compound & symmetry & case & method & remark & result \\
\hline
KSn(C$_{2}$O$_{4}$)F & P2$_{1}$/c & - & r2SCAN+rVV10 & - & in-plane electron mass 2.8 m_0; electron density-of-states effective mass 4.9 m_0; N$_{c}$ at 300 K 2.7e+20 cm⁻³; gap to the next-higher conduction band 0.00 eV; hole effective mass 2.3 m_0; in-plane m$_{h}$* 1.5 m_0 \\
MgMn3TiO8 & P1 & - & DFT-HSE06 & - & computed E$_{g}$^dir 2.47 eV \\
α-WO$_{3}$ & P4/nmm & - & DFT-r2SCAN & - & net spin moment 0.00 Bohr magnetons per atom \\
ScAuO2 & P63/mmc & - & DD-r2SCANH & - & computed minimum direct energy gap 3.385 eV \\
crystalline MoN on an amorphous HfSiO$_{4}$ substrate, interfacial oxygen 4.5 nm⁻² & - & - & r2SCAN with HSE06 band edges & a learned potential made the glass; doubtful & Φ$_{Bp}$ 3.474 eV \\
LaNi$_{2}$GaSb & P4/nmm & - & DFT-r2SCAN & - & electronic density of states N(E$_{F}$) with SO coupling 0.54 per eV per atom \\
Sc10Ga3Sb3 & P-62m & - & r2SCAN+rVV10 & - & A({0001})/A$_{total}$ from the Wulff construction 8.7 % \\
Au$_{2}$InSnSb$_{2}$ & R3m & - & PET-OMat-S (machine-learned potential) & - & bulk modulus B$_{0}$ 64 GPa \\
Ba8CaB6N12 & Pm-3m & - & DFT-r2SCAN & - & barium electric field gradient (V$_{zz}$) -10.1 ×10²¹ V/m²; EFG asymmetry (Ba) 0.00; absolute value of the nuclear quadrupole coupling constant of barium 57.6 MHz; highest NQR transition frequency for Ba 28.8 MHz; calcium electric field gradient (V$_{zz}$) 0.00 ×10²¹ V/m² \\
Er$_{2}$MgSe$_{4}$ spinel & - & magnesium antisite on the erbium site & r2SCAN+rVV10 with HSE06 band edges & further charges may be stable & number of unpaired non-4f electrons (q = 0) 1; number of unpaired non-4f electrons (q = -1) 0.00 \\
TiTaCo$_{2}$Al$_{4}$ & P4mm & - & DFT-PBEsol & - & density of states N(E) averaged over approximately E$_{F}$ ± 0.4 eV 0.697 states/eV per atom \\
Ti$_{2}$Co$_{4}$CuRh & P4/mmm & at 7.5 GPa & DFT-PBEsol & - & cell volume per atom 11.3 Å3/atom \\
amorphous AlHfO (atomic ratio Al:Hf:O = 25:12.5:62.5) & - & nickel-for-aluminum substitution, mean over sites & DFT-HSE06 & this method failed its lab check; a learned potential made the glass & (+/0) thermodynamic transition level above the valence band edge 0.86 eV; (+/0) thermodynamic transition level below the conduction band edge 4.87 eV; (0/-) thermodynamic transition level above the valence band edge 1.91 eV; (0/-) thermodynamic transition level below the conduction band edge 3.82 eV; (-/2-) thermodynamic transition level above the valence band edge 4.97 eV; (-/2-) thermodynamic transition level below the conduction band edge 0.76 eV \\
Sc$_{4}$SiSe$_{3}$ & I4/mmm & neutral vacancy on the selenium sublattice (site 2 of 2), 32-atom cell & DFT-PBEsol & - & density of states N(E) averaged over approximately E$_{F}$ ± 0.4 eV 0.426 states/eV per atom \\
Sr2ZnTeS5 & Cmc21 & - & DFT-r2SCAN & - & computed band gap 0.75 eV \\
BaNp(PO4)2 & C2/c & - & DFT-r2SCAN & - & elastic stiffness constant C$_{11}$ 127 GPa; elastic stiffness constant C$_{12}$ 47.8 GPa; elastic stiffness constant C$_{13}$ 49.9 GPa; elastic stiffness constant C$_{22}$ 165 GPa; elastic stiffness constant C$_{23}$ 51.5 GPa; elastic stiffness constant C$_{33}$ 115 GPa \\
antiperovskite Sc$_{3}$AlN & - & - & DFT-r2SCAN & - & (1/ρ)(dρ/dT) at 300 K 0.42 % per K; resistivity ρ at T = 77 K 1.7 μΩ·cm; lowest 8 nm nanowire resistivity among the three axes at 300 K 55 μΩ·cm; current-weighted MFP at 300 K 8.8 nm; Drude relaxation time at 300 K 23 fs; Wiedemann–Franz electronic thermal conductivity at 300 K 33 W/m-K \\
Sr$_{6}$CuN & C2/m & - & DFT-PBEsol & - & density of states N(E) averaged over approximately E$_{F}$ ± 0.2 eV 0.768 states/eV per atom; G$_{Hill}$ 10.99 GPa; VRH Young's modulus 27.70 GPa; Poisson's ratio (Voigt–Reuss–Hill average) 0.260; longitudinal wave speed c$_{L}$ in a polycrystal 3.178 km s⁻¹; aggregate shear-wave velocity V$_{S}$ 1.811 km s⁻¹ \\
Ag2NiO2 & R-3m & - & r2SCAN+U & - & mean onsite force constant of the silver atoms 87 N/m; mean onsite force constant of the nickel atoms 261 N/m; mean onsite force constant of the oxygen atoms 100 N/m \\
Ga2AlAsTe3 & Cm & - & HSE06 + spin-orbit coupling & - & undoped Seebeck coefficient at 600 K -249 uV/K; undoped Seebeck coefficient at 900 K -193 uV/K \\
KAgCoBr4 & I-4 & - & r2SCAN+U+rVV10 & - & mean atomic spin moment of cobalt including its induced spin density 3 μ_B \\
BaSrNF & R3m & - & DFT-r2SCAN & signs depend on the cell's orientation & electronic EO coefficient r$_{22}$^el 6.89 pm/V; electronic EO coefficient r$_{13}$^el 3.88 pm/V; electronic EO coefficient r$_{51}$^el 5.31 pm/V; electronic EO coefficient r$_{33}$^el 0.56 pm/V \\
Pd$_{4}$AuAgSn$_{4}$ & Pm & - & MACE-MPA-0 (machine-learned potential) & without LO-TO splitting & top zone-centre optical mode 183 cm⁻¹ \\
Ga$_{4}$AlN$_{2}$As$_{3}$ & R3m & -0.5% biaxial strain in the (0001) plane & DFT-r2SCAN & - & cell parameter a 3.675 Å; c 45.59 Å; crystal density 5.219 g/cm³; average nearest-neighbor distance 2.141 Å; distance from aluminum to the closest atom in its first coordination shell 1.872 Å; maximum distance from Al to its first-shell neighbors 1.872 Å \\